La(SeO3)F (P21/m, no. 11) by r2SCAN → shortest Se–O bond length 1.67 Å, shortest La–F bond length 2.34 Å
Ba2ScPuO6 (P-1) by r2SCAN → shortest Sc–O bond length 2.11 Å, shortest Pu–O bond length 2.13 Å, shortest Ba–O bond length 2.80 Å
SnO2Se2Cl8 (C2/c, no. 15) by r2SCAN+rVV10 → shortest O–Se bond length 1.67 Å, shortest Sn–O bond length 2.16 Å, shortest Se–Cl bond length 2.17 Å, shortest Sn–Cl bond length 2.38 Å
Ni2Zn3Sn2 (P63/mmc, no. 194) by r2SCAN → shortest Ni–Zn bond length 2.40 Å, distance between nearest zinc atoms 2.45 Å, shortest Ni–Sn bond length 2.63 Å